DFT results

compound & space group & functional & remark & result \\
\hline
Al$_{2}$Ba$_{3}$Si$_{2}$ & Immm & DFT (PBEsol) & - & conventional cell volume (Z = 2) 425.8 Å³; volume per atom 30.42 Å³ \\
CaAuBi & P63mc & SevenNet-0 (machine-learned potential) & - & conventional cell volume 163.1 Å³; number of formula units Z 2 \\
AlNa$_{2}$ScTe$_{4}$ & P2/m & mBEEF & - & conventional cell volume 224.9 Å³; number of formula units Z 1; volume per atom 28.11 Å³ \\
wurtzite beryllium sulfide & - & DFT (PBEsol) & - & conventional cell volume (Z = 2) 56.70 Å³ \\
iron platinum (FePt) & C2/m & r2SCAN meta-GGA & - & conventional cell volume 112.0 Å³; number of formula units Z 4 \\
GaNb$_{2}$V & P4$_{2}$/mmc & DFT (PBE) & - & conventional cell volume 130.6 Å³; number of atoms in the cell 8 \\
Ag$_{5}$Cd$_{3}$ & Pm & SevenNet-0 (machine-learned potential) & - & conventional cell volume (8 atoms) 154.3 Å³; volume per atom 19.29 Å³ \\
MgPdTe & F$\bar{4}$3m & r2SCAN meta-GGA & - & conventional cell volume 257.4 Å³; number of formula units Z 4 \\
silicon (Si) & C2/m & optB86b-vdW & - & conventional cell volume 337.0 Å³; number of atoms in the cell 16 \\
Ca$_{2}$CeN$_{4}$Zr & P2/m & r2SCAN meta-GGA & - & conventional cell volume 115.5 Å³; number of formula units Z 1 \\
Eu$_{3}$O$_{6}$Ta & R$\bar{3}$ & r2SCAN meta-GGA & - & conventional cell volume (hexagonal axes) 930.6 Å³; number of formula units Z 6 \\
CGePb$_{2}$ & P$\bar{4}$m2 & PET-OMAD-S (machine-learned potential) & - & conventional cell volume 97.81 Å³; number of atoms in the cell 4; volume per atom 24.45 Å³ \\
Cl$_{3}$N$_{3}$S$_{3}$ & R3m & r2SCAN+D4 & - & conventional cell volume (hexagonal axes, Z = 3) 587.0 Å³ \\
BaNa$_{2}$S$_{2}$ & P$\bar{3}$m1 & r2SCAN meta-GGA & - & conventional cell volume (Z = 1) 134.8 Å³ \\
Ge$_{2}$N$_{4}$Si & I$\bar{4}$2d & DFT (PBEsol) & - & conventional cell volume (Z = 4) 299.9 Å³ \\
hcp Mg & P63/mmc & DFT (PBE) & - & conventional cell volume (2 atoms) 45.89 Å³ \\
BiGaLu$_{2}$O$_{6}$ & Cmc2$_{1}$ & r2SCAN meta-GGA & - & conventional cell volume 536.0 Å³; number of formula units Z 4 \\
Al$_{6}$Ru & Cmcm & r2SCAN meta-GGA & - & conventional cell volume 434.3 Å³; number of formula units Z 4 \\
diphosphorus triselenide (P$_{2}$Se$_{3}$) & P$\bar{3}$m1 & HSE06+D3(BJ) & - & conventional cell volume 98.12 Å³; number of formula units Z 1 \\
AlLu$_{2}$Pt$_{2}$ & Immm & DFT (PBEsol) & - & conventional cell volume (Z = 2) 194.0 Å³ \\
Al$_{3}$As$_{4}$GaMg$_{4}$O$_{4}$ & P1 & r2SCAN meta-GGA & - & conventional cell volume 267.0 Å³; number of atoms in the cell 16 \\
hcp platinum & - & GFN1-xTB (tight binding) & doubtful: it relaxed to a cell whose proportions differ from the given one's by over 8% & conventional cell volume 35.35 Å³; number of atoms in the cell 2 \\
C$_{3}$Si & Pmm2 & GFN1-xTB (tight binding) & - & conventional cell volume 89.94 Å³; number of atoms in the cell 8 \\
arsenic monosulfide (AsS) & Cmc2$_{1}$ & DFT-LDA & - & conventional cell volume (Z = 12) 469.7 Å³ \\
Cs$_{8}$Te$_{3}$ & Pm$\bar{3}$m & DFT (PBE) & - & conventional cell volume 758.2 Å³; number of formula units Z 1 \\
Ba3Sr2Ti5O15 & C2/m & r2SCAN meta-GGA & - & conventional cell volume 621.0 Å³; number of formula units Z 2 \\
Cd$_{3}$HgS$_{4}$ & Pmn2$_{1}$ & Stillinger-Weber (force field) & - & conventional cell volume (16 atoms) 398.5 Å³; volume per atom 24.91 Å³ \\
lanthanum oxide (La$_{2}$O$_{3}$) & Pnma & MACE-MPA-0 (machine-learned potential) & - & conventional cell volume 320.4 Å³; number of atoms in the cell 20 \\
FeSb$_{2}$Ta$_{6}$ & P$\bar{6}$2m & HSE06 hybrid DFT & - & conventional cell volume (Z = 1) 160.1 Å³; volume per atom 17.79 Å³ \\
GaNiSr$_{2}$ & R3m & r2SCAN+rVV10 & - & conventional cell volume (hexagonal axes) 376.3 Å³; number of atoms in the cell 12 \\
CdO$_{5}$Se$_{2}$ & C2/c & DFT (PBE) & - & conventional cell volume 527.4 Å³; number of atoms in the cell 32; volume per atom 16.48 Å³ \\
2H delafossite copper aluminum oxide & - & r2SCAN meta-GGA & - & conventional cell volume (Z = 2) 79.20 Å³; volume per atom 9.900 Å³ \\